Simulation summary

crystal & symmetry & functional & result \\
\hline
fcc copper & - & DFT-r2SCAN & unit-cell volume 46.23 Å³; number of atoms in the cell 4 \\
Mg$_{4}$Sn$_{3}$ & No. 71 & DFT-r2SCAN & unit-cell volume 325.9 Å³; number of formula units Z 2 \\
Ge$_{3}$Se$_{4}$ & No. 12 & r2SCAN+rVV10 & unit-cell volume (84 atoms) 2243 Å³ \\
ordered Sr$_{0.8}$Ca$_{0.2}$O & No. 87 & rigid-ion Morse (force field) & unit-cell volume (20 atoms) 326.3 Å³ \\